DFT results

Formula; Symmetry; Method; Result
BaTe3; P-421m; HSEsol; "unit cell volume 271.0 Å³; number of formula units Z 2; volume per atom 33.87 Å³"
Tl2CrTiCl6; C2/m; r2SCAN; "unit cell volume 525.0 Å³; number of formula units Z 2; volume per atom 26.25 Å³"
PbSe2Sn; R3m; PET-MAD-S 1.6 (machine-learned potential); volume of the conventional unit cell (hexagonal axes, Z = 3) 359.3 Å³
α-KNO3; Pnma; r2SCAN+rVV10; "cell volume 297.8 Å³; number of formula units Z 4; volume per atom 14.89 Å³"